DFT results

## intermetallic LiAlSn [P6$_{3}$mc, No. 186]
DFT (r2SCAN) results
energy width of the hyperbolic regime: 0.00 eV
C*: 7
CIELAB L*: 82
a* value: -6
b* component in CIE L*a*b* color space: -4
planar-surface α$_{s}$: 48 %

## intermetallic CeAuSn [P6$_{3}$mc, No. 186]
DFT (r2SCAN) results
shear elastic modulus: 42 GPa
elastic modulus (E): 107 GPa

## K$_{2}$C$_{2}$O$_{5}$ [C2, No. 5]
DFT (r2SCAN) results
density ρ: 2.26 g/cc
ΔE vs. competing phases: -6 meV atom⁻¹
cohesive energy (E$_{coh}$): 5.20 eV atom⁻¹

## yttrium ruthenium silicide (YRu$_{2}$Si$_{2}$) [I4/mmm, No. 139]
PBEsol, harmonic results
softest optical mode frequency at q = 0 in GGA-PBEsol (negative if unstable): 142 1/cm
GGA-PBEsol frequency of the top Gamma-point phonon excluding the LO shift: 400 1/cm
lowest phonon frequency at cell-doubling q-points (PBEsol, negative if imaginary): 89 1/cm
PBEsol frequency of the most unstable phonon mode (negative, or 0 if no mode is unstable): 0 1/cm
maximum lattice vibrational frequency at the PBEsol level: 402 1/cm
average phonon frequency (PBEsol): 242 1/cm

## Li5AsF2 [P4/nmm]
DFT (r2SCAN) results
cell volume per atom: 11.4 Å³ per atom

## InBN2 [P-4m2], +0.5% biaxial strain in the (110) plane
PBEsol on HSE06 bands + SOC results
orientation-averaged electron mobility at 300 K: 705.1 cm2/V·s
electron mobility μ$_{n}$ (avg. in strained plane, T = 300 K): 699.3 cm2/V·s
out-of-plane component of the electron mobility μ$_{n}$ under in-plane strain (300 K): 716.8 cm2/V·s
μ$_{h}$ (300 K, directional average): 97.07 cm2/V·s
average μ$_{h}$ in the strain plane at 300 K: 88.21 cm2/V·s
300 K hole mobility in the direction normal to the strained plane: 114.8 cm2/V·s

## Ga$_{7}$AsSb$_{6}$ [R3m, No. 160]
MACE-MPA-0 (machine-learned potential) results
formation energy per atom: -0.17 eV atom⁻¹

## HBO [R-3c]
DFT (PBE) results
density ρ: 0.83 g/cc
ΔE vs. competing phases: 69 meV atom⁻¹
cohesive energy (E$_{coh}$): 5.15 eV atom⁻¹

## Bi4AsTe4Cl [C2/m], sheet, 2 layers
PBE+D3(BJ) results
cleavage energy: 0.46 J/m²

## Lu2Rh17 [R-3m]
DFT (r2SCAN) results
density ρ: 11.86 g/cc
ΔE vs. competing phases: 122 meV atom⁻¹
cohesive energy (E$_{coh}$): 5.45 eV atom⁻¹
electronic density of states at the Fermi level N(E$_{F}$): 1.19 per eV per atom

## thallium platinum sulfide (TlPt$_{2}$S$_{3}$) [R$\bar{3}$m, No. 166]
r2SCAN+rVV10 results
cell volume per atom: 21.8 Å³ per atom

## iron sulfide (Fe$_{2}$S$_{3}$) [Imm2, No. 44]
DFT (r2SCAN) results
maximum altermagnetic spin splitting: 0.31 eV
average altermagnetic spin splitting: 0.069 eV
E(lowest non-altermagnetic order) − E(lowest altermagnetic order): 1.3 meV per magnetic atom